Simulation summary

1. Cl1 I1 Tl2 in P4/mmm, #123: MACE-MPA-0 (machine-learned potential) unit cell volume 164.3 Å³, number of formula units Z 1, volume per atom 41.08 Å³
2. Cd1 In2 Na1 in Cmcm, #63: r2SCAN+rVV10 unit cell volume 401.6 Å³, number of formula units Z 4
3. Mo1 Nb4 Ta2 W5 in Cm, #8: PBEsol unit cell volume 394.0 Å³, number of atoms in the cell 24
4. Ge2 Ti1 W1 in Pmm2, #25: PBE unit cell volume 63.74 Å³, number of atoms in the cell 4
5. Mg1 Nb2 O4 in Imm2, #44: r2SCAN unit cell volume 311.4 Å³, number of atoms in the cell 28
6. Co1 Hf1 Ni1 Si2 in C2/m, #12: MACE-MPA-0 (machine-learned potential) unit cell volume (Z = 4) 271.2 Å³, volume per atom 13.56 Å³
7. AgBeP in F-43m: r2SCAN+rVV10 unit cell volume 173.3 Å³, number of atoms in the cell 12
8. Ag1 Li5 O4 in Fddd, #70: r2SCAN unit cell volume 807.2 Å³, number of atoms in the cell 80
9. B2 Ta1 W1 in P2_1/m, #11: r2SCAN unit cell volume (8 atoms) 86.08 Å³
10. As2 Cu1 Hf1 in R-3m, #166: r2SCAN unit cell volume (hexagonal axes) 224.8 Å³, number of formula units Z 3
11. Cu2 Rh1 Y1 in I4/mmm, #139: r2SCAN unit cell volume 124.8 Å³, number of atoms in the cell 8
12. Ca2Bi2Te5 in P-3m1: r2SCAN+rVV10 unit cell volume (9 atoms) 304.7 Å³
13. Ge2 Te3 in R-3m, #166: r2SCAN+rVV10 unit cell volume (hexagonal axes, Z = 3) 410.2 Å³, volume per atom 27.35 Å³
14. Sn4S5O in Cm: rVV10 unit cell volume 498.9 Å³, number of formula units Z 2
15. As2 Co1 Ni1 in P-3m1, #164: PBEsol unit cell volume (4 atoms) 55.04 Å³, volume per atom 13.76 Å³
16. Ge1 O8 Sn3 in Pmmm, #47: PET-OMat-S (machine-learned potential) unit cell volume 143.4 Å³, number of formula units Z 1, volume per atom 11.95 Å³
17. Ti2InN in R3m: MS-B86bl unit cell volume (hexagonal axes) 173.0 Å³, number of formula units Z 3, volume per atom 14.42 Å³
18. O4 Ru1 Ta1 in I4_1md, #109: r2SCAN unit cell volume 269.0 Å³, number of formula units Z 4, volume per atom 11.21 Å³
19. In1 K1 Mo2 O8 in P-3m1, #164: PBEsol unit cell volume (12 atoms) 214.0 Å³
20. TaNbO4 in Pmn21: MACE-MPA-0 (machine-learned potential) unit cell volume 146.0 Å³, number of formula units Z 2
21. Ti5Pt in Cmmm: PBEsol unit cell volume 191.2 Å³, number of formula units Z 2
22. Au1 Na2 Rb3 Sb2 in R-3m, #166: r2SCAN+D4 unit cell volume (hexagonal axes, 24 atoms) 815.1 Å³
23. Cu2SO4 (dicopper sulfate) in Fddd, #70: r2SCAN unit cell volume 703.9 Å³, number of formula units Z 8
24. F6 Fe1 Mn1 in C2/c, #15: r2SCAN unit cell volume (32 atoms) 549.4 Å³, volume per atom 17.17 Å³